Calculated properties

Crystal; Symmetry; System; Method; Remark; Defect formation energy [eV]
GeO₂; Pna2₁, #33; neutral H interstitial (Hᵢ), oxygen-rich, 24 atoms/cell; LDA; doubtful: it includes the strain energy of another functional's geometry; 0.97
Mn₃WO₆ (manganese tungsten oxide); R3, #146; neutral Mn vacancy (V_Mn) (site 1 of 3), 40-atom supercell, elemental reference states; r²SCAN; -; 2.60
Mg2ZrRh; P4mm; neutral Mg vacancy (13-fold site), 32-atom cell, from the pure elements; HSE06; doubtful: it includes the strain energy of another functional's geometry; 1.70
CaCu3V4O12; Im-3; neutral O vacancy, O-rich; r²SCAN; -; 3.48
AgBi₆S₉ (silver bismuth sulfide); C2/m, #12; neutral S vacancy (V_S), Wyckoff 4i, x = 0.28, y = 0, z = 0.62, sulfur-rich growth; r²SCAN+rVV10; ends as Bi on S's site beside a vacancy of Bi; 0.37
NaAlP₂Se₆; -; neutral Na vacancy (V_Na) in a sheet, 40-atom supercell, elemental reference states; PBEsol; -; 3.13
Ti-Nb-Al compound Ti₃Nb₃Al₁₀; Cmmm, #65; neutral Ti-on-Al antisite (Ti_Al) (next to 8 Al and 4 Nb), 32-atom supercell, elemental reference states; LDA; doubtful: it includes the strain energy of another functional's geometry; 0.08
Ca-Pd-Au compound Ca₂Pd₃Au; R3̄m, #166; neutral Ca-on-Au antisite (Ca_Au), 24-atom supercell, elemental reference states; LAK; doubtful: it includes the strain energy of another functional's geometry; 1.69
Mg-Ni-Cu compound Mg₄NiCu₂; R3̄m, #166; neutral Mg-on-Ni antisite (Mg_Ni), 28-atom supercell, elemental reference states; PBEsol; -; 0.59
mullite-type Bi₂Al₄O₉; -; neutral O vacancy (V_O), 4g site at (0.14, 0.07, 0), under O-rich conditions; r²SCAN; -; 5.02
A15 Nb₃Al; -; neutral Al vacancy (V_Al), Al-rich conditions; r²SCAN; -; 4.01
Sc₅TeSe₅; P1̄, #2; neutral Se vacancy (V_Se) (site 2 of 3), 33-atom supercell, elemental reference states; r²SCAN; -; 4.27
chalcopyrite ZnSiSb₂; -; neutral Sb vacancy (V_Sb), Sb-rich conditions; r²SCAN+rVV10; ends as Zn on Sb's site beside a vacancy of Zn; 2.29
W2N; P63/mmc; neutral W vacancy, W-rich; r²SCAN; -; 2.06
TaPd9In2; P4/mmm; neutral In vacancy, In-rich; r²SCAN; -; 3.41
Ag2SnTe3; Cc; neutral Ag vacancy (site 1 of 2), 36-atom cell, from the pure elements; LDA; doubtful: it includes the strain energy of another functional's geometry; 0.64
Ti₂FeCoSb₂ (titanium iron cobalt antimonide); I4̄2d, #122; neutral Fe-on-Co antisite (Fe_Co), 24-atom supercell, elemental reference states; rev-vdW-DF2; doubtful: it includes the strain energy of another functional's geometry; 0.85
La₆RhP₂S₃; C2/m, #12; neutral P vacancy (V_P), 36-atom supercell, elemental reference states; HSE06; doubtful: it includes the strain energy of another functional's geometry; 4.15
MgCd₂Se₂S; Cmc2₁, #36; neutral Cd vacancy (V_Cd), Cd-rich conditions; r²SCAN+rVV10; -; 4.11
TiNb2Sb; P42/mmc; neutral Nb vacancy, 32-atom cell, from the pure elements; HSE06; doubtful: it includes the strain energy of another functional's geometry; 1.98
Zr₄AlGe₇ (zirconium aluminum germanide); C2, #5; neutral Ge vacancy (V_Ge) (site 3 of 5), 48-atom supercell, elemental reference states; SevenNet-0 (machine-learned potential); -; 0.93
In₃GaN₄ (indium gallium nitride); I4̄2m, #121; neutral H interstitial (Hᵢ), 32-atom supercell, elemental reference states; PBEsol; -; 0.83
MnCo₆P₄ (manganese cobalt phosphide); P6̄m2, #187; neutral Co vacancy (V_Co) (11-fold site), 33-atom supercell, elemental reference states; r²SCAN; -; 0.97
Ca₂Pd₄CuAs₃ (calcium palladium copper arsenide); P4̄m2, #115; neutral Ca-on-Pd antisite (Ca_Pd) (site 2 of 3), 30-atom supercell, elemental reference states; HSE06; doubtful: it includes the strain energy of another functional's geometry; -0.41
Sc-Pd-Ag compound Sc₅Pd₄Ag; P4/mmm, #123; neutral Sc vacancy (V_Sc), 2g site at (0, 0, 0.39), under Sc-rich conditions; r²SCAN; -; 1.91
Cd10SSe5Te4; P1; neutral Cu interstitial, 40-atom cell, from the pure elements; PBEsol; -; 1.44
Sn5Ge9; Cm; neutral Ge-on-Sn antisite (site 5 of 5), 42-atom cell, Ge-rich; HSE06; doubtful: it includes the strain energy of another functional's geometry; 0.11
In₂SeS; P6₃mc, #186; neutral Se vacancy (V_Se) (site 1 of 2), 48-atom supercell, elemental reference states; rVV10; -; 1.97
Hf2Ta3NbC6; P-1; neutral Ta-on-Hf antisite, 24-atom cell, from the pure elements; r²SCAN; -; 0.97
La₃ZrO (lanthanum zirconium oxide); Pm3̄m, #221; neutral Zr vacancy (V_Zr), 40-atom supercell, elemental reference states; HSE06; doubtful: it includes the strain energy of another functional's geometry; 0.28
CaFe₃O(PO₄)₃; P2₁/m, #11; neutral Ca vacancy (V_Ca), Ca-rich conditions; r²SCAN+U; -; 11.08
InGaAs2; I-42d; neutral In vacancy, In-rich; r²SCAN+rVV10; -; 3.64